We ran DFT (r2SCAN) on alpha-cristobalite GaPO4 (for T = 300 K) and found that its volumetric heat capacity at constant volume is 1.90 MJ/(m³ K).

When witherite (BaCO3) [Pnma] (for T = 300 K) is calculated with DFT (r2SCAN), the volumetric heat capacity at constant volume is 1.80 MJ/(m³ K).